| Formula | Symmetry | Case | Method | Remark | Result |
|---|---|---|---|---|---|
| tetragonal BaZn₃Al₄ intermetallic | P4/mmm | - | r2SCAN meta-GGA | - | Ba 5d PDOS at EF (states/eV/Ba atom) 0.46; Zn 3d PDOS at EF (states/eV/Zn atom) 0.011; Al 3p PDOS at EF (states/eV/Al atom) 0.30 |
| L12 PtFe₃ | Pm3̄m | (311) facet, slab thickness = 4.4 Å | r²SCAN+rVV10 | - | net magnetization 2.44 μB per atom |
| monoclinic calcium phosphide (Ca₅P₈) | C2/m | Si-for-P substitution, 4i site at (0.45, 0, 0.34), under the growth conditions most favorable for the defect | r²SCAN with HSE06 band edges | further charges may be stable | formation energy (charge +1, Fermi level at VBM) 0.52 eV; formation energy (charge -1, Fermi level at VBM) 0.87 eV |
| Pt3Bi4Te2 | P31m | - | optB86b-vdW | - | sliding barrier ΔE_slide 11.88 meV/Å^2; barrier height for layer gliding (at the higher-barrier gap where there are two) 11.88 meV/Å^2 |